Simulation summary

| Compound | Space group | Theory | Remark | Result |
|---|---|---|---|---|
| Ru3Co3Ni2 | Immm, No. 71 | GGA-PBEsol | - | cell volume 183.3 Å³; number of formula units Z 2 |
| Y4Zr3TaAs4 | C2/m, No. 12 | r²SCAN | - | volume of the conventional unit cell (24 atoms) 520.8 Å³; volume per atom 21.70 Å³ |
| La2In2Si | Cmcm, No. 63 | r²SCAN | - | unit cell volume (Z = 4) 566.8 Å³; volume per atom 28.34 Å³ |
| InGa2N2Sb | P1, No. 1 | GGA-PBEsol | doubtful: it relaxed to a cell whose proportions differ from the given one's by over 8% | volume of the conventional unit cell 102.7 Å³; number of formula units Z 1 |
| Y3Mg2Al | P4/mmm | WC | - | cell volume (Z = 1) 151.3 Å³ |
| Hf3Pb | Pm-3m, No. 221 | LDA | - | conventional cell volume (Z = 1) 83.48 Å³ |
| InGa2Al3P6 | P1, No. 1 | PET-OMAD-S (machine-learned potential) | - | unit cell volume 253.4 Å³; number of formula units Z 1 |
| Be5Zr | P6/mmm, No. 191 | PW91 | - | volume of the unit cell (Z = 1) 62.50 Å³ |
| CaBeSbH | P3m1 | r²SCAN | - | volume of the conventional unit cell 69.26 Å³; number of formula units Z 1 |
| Cr3RhN | Pm-3m, No. 221 | r²SCAN | - | cell volume (Z = 1) 60.55 Å³ |
| MgZn3O4 | P3m1, No. 156 | GGA-PBE | - | unit cell volume 98.77 Å³; number of formula units Z 1 |
| YGa3O6 | R3, No. 146 | GGA-PBEsol | - | unit cell volume (hexagonal axes) 320.4 Å³; number of formula units Z 3; volume per atom 10.68 Å³ |
| TiNb8 | I4/mmm, No. 139 | r²SCAN | - | conventional cell volume 322.4 Å³; number of atoms in the cell 18 |
| HfSeI | Pmmn, No. 59 | rev-vdW-DF2 | - | unit cell volume 167.0 Å³; number of atoms in the cell 6; volume per atom 27.84 Å³ |
| B2NAs | P3m1 | PET-OMat-S (machine-learned potential) | - | unit cell volume 39.63 Å³; number of formula units Z 1; volume per atom 9.908 Å³ |
| Ni2Ag3Al3 | P4mm, No. 99 | GGA-PBEsol | - | unit cell volume (Z = 1) 114.7 Å³; volume per atom 14.33 Å³ |